SrCeAs2 (space group P63/mmc); r²SCAN+rVV10; As quadrupolar coupling magnitude 21.0 MHz; highest zero-field quadrupole resonance frequency of the As nuclei 10.5 MHz
CsLiRhF6 (space group P312); DFT-r2SCAN; minimum rhodium–fluorine bond distance d_min 1.92 Å; minimum lithium–fluorine bond distance d_min 2.05 Å; minimum cesium–fluorine bond distance d_min 2.95 Å
ordered SnSe0.25S0.75 (space group Pm); DFT-r2SCAN; powder SHG coefficient 11.5 pm/V; maximum SHG coefficient d for parallel pump and harmonic polarizations 17.5 pm/V; Miller's delta 0.006 pm/V
orthorhombic YF3; DFT-r2SCAN; electron effective mass m_e* along the c direction 1.9 mₑ; electron effective mass m_e* along the b direction 2.6 mₑ; effective electron mass in the a direction 22 mₑ
CuSiP2 (space group I-42d); DFT-r2SCAN; mean atoms-in-molecules (AIM) basin volume for Cu 13.8 Å3; mean atoms-in-molecules (AIM) basin volume for Si 9.3 Å3; mean atoms-in-molecules (AIM) basin volume for P 23.9 Å3
monoclinic ScAl3N4(010) [wurtzite (11-20)] on tetragonal CuAlS2(101); r²SCAN+rVV10 with HSE06 band edges; valence band offset E_v(ScAl3N4) − E_v(CuAlS2) -0.76 eV; conduction band offset E_c(ScAl3N4) − E_c(CuAlS2) 1.14 eV
YCoGa5 (space group P4/mmm); DFT-r2SCAN; superconducting critical temperature T_c at μ* = 0.10 0.00 K; superconducting critical temperature T_c at μ* = 0.16 0.00 K
Ti2NbHfSi4 (space group Pmmm); DFT-r2SCAN; V/N 15.5 Å³/atom
Sr2CaCu6(BO3)6 (space group C2); r²SCAN+U; formation enthalpy -2.18 eV/atom
Cu3(TeO3)2Br2 (space group C2/m), at a temperature of 300 K; r²SCAN+rVV10; lattice thermal conductivity along the a axis 1.7 W m⁻¹ K⁻¹; lattice thermal conductivity along [010] 3.6 W m⁻¹ K⁻¹; lattice part of the thermal conductivity along c 0.78 W m⁻¹ K⁻¹
CrAu3 (space group Pm-3m), using the CrIr3 cell parameters; SevenNet-l3i5 (machine-learned potential) (remark: without LO-TO splitting); top zone-centre optical mode 239 cm^-1
SiGe (space group Fmmm), -1.5% biaxial strain in the (001) plane, other dimensions held; DFT-HSE06; computed minimum direct energy gap 0.740 eV